DFT results

AgGa2Sc8 [C2/m] / DFT (r2SCAN) / worst-axis ρ_0λ 64.7 ×10⁻¹⁶ Ω m²
amorphous Si80Al12Ca8 oxide / r2SCAN+rVV10 (remark: a learned potential made the glass; this method failed its lab check; its conductivities tend to be low) / 100 K thermal conductivity by the Allen-Feldman (AF) method 0.469 W/(m·K) / 150 K thermal conductivity by the Allen-Feldman (AF) method 0.651 W/(m·K) / 200 K thermal conductivity by the Allen-Feldman (AF) method 0.778 W/(m·K) / 250 K thermal conductivity by the Allen-Feldman (AF) method 0.869 W/(m·K) / 400 K thermal conductivity by the Allen-Feldman (AF) method 1.03 W/(m·K) / 500 K thermal conductivity by the Allen-Feldman (AF) method 1.09 W/(m·K)
CMgNTc [R3m] / DFT (r2SCAN) / ρ 6.24 g cm⁻³ / energy relative to the most stable decomposition products 238 meV per atom / cohesion energy 5.36 eV/atom
Ca2IrO4 [I4_1/acd] / hybrid DFT (HSE06) / calculated energy band gap 0.97 eV
Cd2Zn2SSe3 [P3m1] / TASK / calculated energy band gap 2.41 eV
Ba3Rh4Sn4 [I-43m] / DFT (r2SCAN) / V/N 25.6 Å³ per atom
Ce2FeRaS5 [I4/mcm] / DFT (r2SCAN) / enthalpy of formation -2.02 eV/atom
ScMnPd2 [P4/mmm] / DFT (PBEsol) / C12 91.41 GPa / C13 127.0 GPa / C33 216.1 GPa / C44 79.27 GPa / largest local magnetic moment (spin contribution) 3.605 μ_B / MCA energy (positive for easy-axis anisotropy) -0.049 meV per atom